Q: What does r2SCAN+rVV10 give for La4Y3ScSe8 (space group R-3m)?
A: The dip position in the reflection spectrum is 400 nm and the reflectance at the local minimum of the reflection spectrum is 8 %.

Task: estimate the DFT (r2SCAN) result for LaNb₂N₄ (space group Cmcm, No. 63).
Answer: dip position in the reflection spectrum 410 nm and reflectance at the local minimum of the reflection spectrum 34 %

Q: What does DFT (r2SCAN) give for Ca2Pt6ZnB (space group R-3m)?
A: The dip position in the reflection spectrum is 530 nm and the reflectance at the local minimum of the reflection spectrum is 51 %.

Task: estimate the r2SCAN+rVV10 result for KIrP (space group P4/nmm, No. 129).
Answer: dip position in the reflection spectrum 620 nm and reflectance at the local minimum of the reflection spectrum 21 %

Task: estimate the DFT (r2SCAN) result for AgScTe₂O₈ (space group Cmmm, No. 65).
Answer: dip position in the reflection spectrum 520 nm and reflectance at the local minimum of the reflection spectrum 13 %

Q: What does DFT (r2SCAN) give for ordered Ba₀.₅Ca₀.₅Ni₂Si (space group P6̄m2, No. 187)?
A: The dip position in the reflection spectrum is 560 nm and the reflectance at the local minimum of the reflection spectrum is 42 %.

Task: estimate the DFT (r2SCAN) result for SrIn₅Al (space group P4/mmm, No. 123).
Answer: dip position in the reflection spectrum 440 nm and reflectance at the local minimum of the reflection spectrum 68 %

Task: estimate the DFT (r2SCAN) result for ScZr2N3 (space group Immm).
Answer: dip position in the reflection spectrum 420 nm and reflectance at the local minimum of the reflection spectrum 7 %

Task: estimate the DFT (r2SCAN) result for SrCaGe4 (space group Immm).
Answer: dip position in the reflection spectrum 590 nm and reflectance at the local minimum of the reflection spectrum 38 %

Q: What does DFT (r2SCAN) give for La₂Ir₃ZnSb₄ (space group P4̄m2, No. 115)?
A: The dip position in the reflection spectrum is 520 nm and the reflectance at the local minimum of the reflection spectrum is 41 %.

Q: What does DFT (r2SCAN) give for Ca₃YAl₈ (space group P3m1, No. 156)?
A: The dip position in the reflection spectrum is 630 nm and the reflectance at the local minimum of the reflection spectrum is 56 %.